DFT results

HSE06 with spin–orbit coupling run on orthorhombic Y2TiO5 (Pnma), electrons finished: highest power factor over relaxation time (300 K) = 10 ×10¹⁰ W/(m K² s), highest power factor over relaxation time (600 K) = 16 ×10¹⁰ W/(m K² s), highest power factor over relaxation time (900 K) = 20 ×10¹⁰ W/(m K² s)